Calculated properties

## Pd2CuIn (P4/mmm, tetragonal)
MACE-MPA-0 (machine-learned potential) results
unit-cell volume: 63.08 Å³
number of formula units Z: 1

## BAlAsSb (R3m, rhombohedral)
DFT (PBEsol) results
volume of the conventional unit cell (hexagonal axes): 246.2 Å³
number of atoms in the cell: 12
volume per atom: 20.51 Å³

## CeEuAl2O6 (Imm2)
r2SCAN meta-GGA results
cell volume V (Z = 2): 210.8 Å³
volume per atom: 10.54 Å³

## CaPd3Ge (P4mm)
DFT (PBEsol) results
volume of the conventional unit cell (Z = 1): 90.72 Å³

## MgB2ZrO6 (R-3)
DFT-LDA results
volume of the unit cell (hexagonal axes, 30 atoms): 290.1 Å³
volume per atom: 9.670 Å³

## ZrGa2Al (P4/mmm, tetragonal)
r2SCAN meta-GGA results
volume of the conventional unit cell: 67.91 Å³
number of atoms in the cell: 4

## filled skutterudite YbCo4P12
r2SCAN meta-GGA results
unit cell volume: 466.8 Å³
number of atoms in the cell: 34
volume per atom: 13.73 Å³

## LiGeP2 (I-42d, tetragonal)
MACE-MPA-0 (machine-learned potential) results
unit cell volume (16 atoms): 341.5 Å³
volume per atom: 21.34 Å³

## CsTaOBrF3 (P1, triclinic)
HSE06+D3(BJ) results
cell volume: 155.7 Å³
number of formula units Z: 1
volume per atom: 22.24 Å³

## Ti2CrB6 (P6/mmm, hexagonal)
r2SCAN meta-GGA results
volume of the unit cell (Z = 1): 74.52 Å³

## BaNb2F6 (P-31m, trigonal)
HSE06 hybrid DFT results
unit cell volume: 135.8 Å³
number of atoms in the cell: 9

## SrCa(CO3)2 (Pmc21)
r2SCAN meta-GGA results
cell volume V: 246.2 Å³
number of atoms in the cell: 20
volume per atom: 12.31 Å³

## ordered Zn0.4Cd0.6S0.4Te0.6 (Imm2, orthorhombic)
DFT (PBEsol) results
unit cell volume: 551.3 Å³
number of atoms in the cell: 20

## Cu4TiTe4 (I-42m)
GAM results
conventional cell volume: 474.9 Å³
number of formula units Z: 2
volume per atom: 26.39 Å³

## AlB2N2P (Imm2)
DFT (PBEsol) results
unit cell volume: 107.5 Å³
number of atoms in the cell: 12

## GaAlAsSb (P3m1)
LAK results
unit cell volume: 109.3 Å³
number of formula units Z: 1

## Sc2Pt9In (P4/mmm, tetragonal)
r2SCAN meta-GGA results
volume of the conventional unit cell: 190.7 Å³
number of atoms in the cell: 12

## Ti7Al (P4/mmm, tetragonal)
PET-OMat-S (machine-learned potential) results
volume of the unit cell (Z = 1): 136.2 Å³

## Pd3Co2 (Cmmm, orthorhombic)
PET-OMat-S (machine-learned potential) results
volume of the conventional unit cell (Z = 2): 137.7 Å³
volume per atom: 13.77 Å³

## Gd14Cu13AuO42 (R-3, rhombohedral)
r2SCAN meta-GGA results
conventional cell volume (hexagonal axes): 2312 Å³
number of formula units Z: 3

## Bi5Te4 (P-3m1, trigonal)
optB86b-vdW results
unit cell volume (9 atoms): 310.1 Å³

## Mg3ZrIr4 (P4/mmm, tetragonal)
r2SCAN meta-GGA results
volume of the unit cell: 123.8 Å³
number of formula units Z: 1
volume per atom: 15.47 Å³

## RhPt3 (P4/mmm, tetragonal)
r2SCAN meta-GGA results
cell volume: 59.81 Å³
number of formula units Z: 1
volume per atom: 14.95 Å³

## LaCu2Hg2 (Fmmm)
PET-OMat-S (machine-learned potential) results
volume of the conventional unit cell: 431.8 Å³
number of formula units Z: 4
volume per atom: 21.59 Å³

## BiScS3 (Pnma, orthorhombic)
r2SCAN+rVV10 results
volume of the unit cell: 463.8 Å³
number of atoms in the cell: 20

## Pd2SiGe (Pmc21)
PET-OMat-S (machine-learned potential) results
conventional cell volume (8 atoms): 126.9 Å³

## Nb3Ru (Cmcm, orthorhombic)
DFT (PBEsol) results
cell volume V (Z = 4): 261.6 Å³

## CuAl3 (P4/mmm, tetragonal)
RPBE+SOC results
conventional cell volume (4 atoms): 61.61 Å³

## LiSrAl3 (I-4m2, tetragonal)
DFT-LDA results
volume of the unit cell: 214.5 Å³
number of atoms in the cell: 10

## FeNiAs2O8 (Pc, monoclinic)
PBE+U results
volume of the conventional unit cell: 410.2 Å³
number of atoms in the cell: 24
volume per atom: 17.09 Å³

## Sr2MgAu4In3 (P-4m2)
r2SCAN meta-GGA results
cell volume V (Z = 1): 248.8 Å³

## Ga5AsSb4 (I-4m2)
DFT (PBE) results
unit cell volume: 574.4 Å³
number of formula units Z: 2